DFT results

When BiSc₃ [I4/mmm, tetragonal] is calculated with r²SCAN, the magnetization M is 0.41 μ_B/atom.

When Zn₃CrSe₄ [P-43m, cubic] (AFM, alternating (110) planes) is calculated with r²SCAN, the magnetization M is 0.00 μ_B/atom.

We ran vdW-DF2 on ReFe2Si3 [Cmmm] and found that its magnetization M is 0.57 μ_B/atom.

We ran GGA-PBEsol on CdPd₄KB₂ [I-42m, tetragonal] and found that its magnetization M is 0.00 μ_B/atom.

When OsNb₂H₂ [I4/mmm, tetragonal] is calculated with r²SCAN, the magnetization M is 0.00 μ_B/atom.

We ran B3LYP on V₂TiHgSr₂O₁₀ [P-1, triclinic] and found that its magnetization M is 0.00 μ_B/atom.

When Ni₇Mn₃Ge₂ [I4/mmm, tetragonal] is calculated with r²SCAN, the magnetization M is 1.28 μ_B/atom.

We ran r²SCAN on Ca6SnGe2 [Immm] and found that its magnetization M is 0.20 μ_B/atom.